DFT results

formula & space group & system & method & remark & result \\
\hline
Ag$_2$CdS$_2$Te$_2$Ti & Fmm2 & - & HISS & - & calculated band gap 1.1 eV \\
NaCdBi & Pnma & - & PBEsol & - & mean atomic volume 28 Å³/atom \\
AuLa$_2$LiO$_2$Te$_2$ & P$\bar{4}$m2 & S substituting for O (SO) (site 2 of 2), 1 in 8 & DD-RSH-CAM+SOC & - & calculated widest band gap in the vicinity of the Fermi level 2.190 eV; calculated energy separation between the highest filled and lowest empty states 2.190 eV \\
alpha-Li$_3$N & - & n-type carriers & HSE06 + SOC & - & maximum power factor divided by relaxation time at room temperature 10 ×10¹⁰ W/(m K² s); maximum power factor divided by relaxation time at 600 K 31 ×10¹⁰ W/(m K² s); maximum power factor divided by relaxation time at 900 K 56 ×10¹⁰ W/(m K² s) \\
Cs$_2$Cu$_2$HfTe$_4$ & C222 & - & r2SCAN+rVV10 & - & mean atomic volume 33 Å³/atom \\
Au$_3$LaPt & Imm2 & - & PET-MAD-S 1.6 (machine-learned potential) & - & frequency of the highest optical mode at Γ in the computed cell 178.8 cm^-1 \\
AlP$_3$Si & Pnma & C substituting for P (CP), site 8d at 0.11 0.06 0.61, in the growth that favours it most & r2SCAN with HSE06 band edges & - & defect formation energy at the valence band maximum (q = 0) 2.40 eV; defect formation energy at the valence band maximum (q = -1) 2.42 eV \\
Al$_7$Au$_4$Ca$_3$ & C2/m & - & r2SCAN & - & ħω_p (intraband, unscreened) 4.08 eV; minimum unscreened ħω_p over polarizations 3.04 eV; lowest plasmon energy 13.58 eV; plasmonic quality factor −ε$_1$/ε$_2$ at 633 nm 0.53; solar absorptance α$_s$ (opaque) 32 %; daylight transmission at 10 nm thickness 22 % \\
Mg14CdZnO16 & P4/mmm & at 300 K & r2SCAN & - & lattice thermal conductivity κ$_L$ in the a direction 16 W/(m·K); κ$_L$,b 16 W/(m·K); lattice thermal conductivity κ$_l$ in the c direction 16 W/(m·K) \\
sulvanite-type Cu$_3$NbTe$_4$ & - & - & r2SCAN+rVV10 & - & lowest optical phonon frequency ω$_{opt}$(Γ) 65 cm^-1; ω$_{max}$(Γ) with LO–TO splitting 266 cm^-1; mean polar phonon frequency 120 cm^-1 \\
Mg5Pd4Al & P4/mmm & - & r2SCAN & - & hyperbolic spectral bandwidth Δ(ħω) 0.00 eV; average imaginary part of the interband relative permittivity (800–2500 nm) 38 \\
CrFePt6 & P4/mmm & - & r2SCAN & - & Fermi-level DOS including spin-orbit effects 1.07 per eV per atom; cohesive energy with SOC 5.17 eV atom⁻¹ \\
TlSb2O4Br & P4/mmm & - & MACE-MPA-0 (machine-learned potential) & - & mean atomic volume 17 Å³/atom \\
AgBiOS & P4/nmm & - & r2SCAN+rVV10 & - & rigidity modulus 38 GPa; Young's modulus 101 GPa \\
Al$_2$B$_2$Fe & P4/mbm & neutral Al vacancy (VAl), 40-atom cell & r2SCAN & - & density of states N(E) averaged over approximately E$_F$ ± 0.4 eV 0.359 states/eV per atom; total magnetic moment per cell 0.008 Bohr magnetons; max. atomic spin moment m$_s$ 0.009 Bohr magnetons \\
wurtzite AlP & P6$_3$mc & - & r2SCAN & - & mean atomic volume 21 Å³/atom \\
B$_4$BaMo$_3$O$_{12}$ & C2 & - & r2SCAN+U & - & minimum boron–oxygen bond distance d$_{min}$ 1.33 Å; minimum molybdenum–oxygen bond distance d$_{min}$ 1.98 Å; minimum barium–oxygen bond distance d$_{min}$ 2.58 Å \\
ordered CuIn$_{0.5}$Ga$_{0.5}$S$_2$ & I$\bar{4}$ & -1.5% uniaxial strain along [110] & PET-OMAD-S (machine-learned potential) & - & mean atomic volume 19 Å³/atom \\
MgMn$_4$Se$_2$Te$_3$ & I$\bar{4}$m2 & - & HSE06 & - & calculated band gap 1.7 eV \\
Al$_2$As$_5$BGa$_2$ & R3m & +0.5% biaxial strain in the (10-10) plane & GFN1-xTB (tight binding) & - & mean atomic volume 21 Å³/atom \\
Au$_3$Ir$_2$Zr$_3$ & P$\bar{6}$2m & - & r2SCAN & - & average QTAIM charge of Zr 1.79 e; average QTAIM charge of Ir -1.53 e; average QTAIM charge of Au -0.77 e \\
(10$\bar{1}$2)-oriented C$_3$SiV$_4$ surface & P6$_3$/mmc & - & r2SCAN & - & γ$_{surf}$ 1.9 J/m^2 \\
MoN$_4$Zr$_4$ & I4/m & - & phonons alone in r2SCAN, at 300 K & - & electron λ$_{mfp}$ (300 K, r2SCAN, any SOC correction applied) 8.4 nm; ρ$_{ph}$(300 K) from r2SCAN with any SOC correction 39.79 micro-ohm cm \\
Br$_2$Ca$_3$O$_4$Si & P$\bar{1}$ & - & r2SCAN & - & Pugh's ductility index (B/G) 2.99; speed of longitudinal sound waves 4.77 km/s; transverse speed of sound 2.30 km/s; average speed of sound 2.58 km/s; T$_{Debye}$ 294 K; minimal lattice thermal conductivity (k$_{min}$) 0.76 W/(m·K) \\
RbCuCl3 & C2/c & - & r2SCAN+U & - & net magnetic moment μ 0.0 μ_B/atom \\
tetragonal BH$_4$Na & P4$_2$/nmc & - & HSEsol & - & G$_{iso}$ 12.0 GPa; effective isotropic Young modulus Y 30.4 GPa; isotropic Poisson's ratio 0.273 \\
F$_8$FeSb$_2$ & P$\bar{1}$ & - & r2SCAN+U+rVV10 & - & minimum antimony–fluorine bond distance d$_{min}$ 1.98 Å; minimum iron–fluorine bond distance d$_{min}$ 2.00 Å \\
IrMgRhTa & I$\bar{4}$m2 & - & r2SCAN & - & ε$_1$ at 633 nm 8.9; imaginary part of the dielectric function at 633 nm 23 \\
N$_2$OSi$_2$ & Cmc2$_1$ & O-vacancy pair (ON–VSi) & r2SCAN & O_N–v_Si can rearrange into a lower defect; v_Si can rearrange into a lower defect & E$_b$ (positive if bound) for ($\mathrm{O_{N}}$–$\mathrm{V_{Si}}$) (q = +1) from $\mathrm{O_{N}}$ (q = +1) + $\mathrm{V_{Si}}$ (q = 0) 1.67 eV; E$_b$ (positive if bound) for ($\mathrm{O_{N}}$–$\mathrm{V_{Si}}$) (q = 0) from $\mathrm{O_{N}}$ (q = +1) + $\mathrm{V_{Si}}$ (q = -1) 3.20 eV \\
Ag13Au3 & Amm2 & - & r2SCAN & - & partial DOS of Ag 4d states at E$_F$ per eV and Ag atom 0.035; partial DOS of Au 5d states at E$_F$ per eV and Au atom 0.063 \\
B$_2$Na$_2$O$_{10}$TeTm$_2$ & P2$_1$/c & at 300 K & r2SCAN & - & lattice component of thermal conductivity (κ$_l$) 3.5 W/(m·K); isotopically pure lattice thermal conductivity 3.5 W/(m·K); polycrystalline lattice thermal conductivity (100 nm grain size) 2.6 W/(m·K); lattice thermal diffusivity 1.4 mm²/s; volumetric heat capacity at constant volume 2.48 MJ/(m³ K); heat-capacity-weighted mean anharmonic linewidth relative to frequency (%) 2.3 \\
FeSc$_2$Zn$_3$ & R$\bar{3}$m & - & r2SCAN & - & ħω_p (intraband, unscreened) 4.06 eV; minimum unscreened ħω_p over polarizations 3.73 eV; lowest plasmon energy 13.75 eV; plasmonic quality factor −ε$_1$/ε$_2$ at 633 nm 0.34; solar absorptance α$_s$ (opaque) 41 %; daylight transmission at 10 nm thickness 32 % \\